Simulation summary

Compound  System  Method  Transition level above valence band (+1/0) [eV]  Transition level above valence band (0/-1) [eV]
wurtzite aluminum nitride  nearest-neighbor Be_Al–Sc_Al pair  PBE0  0.42  1.37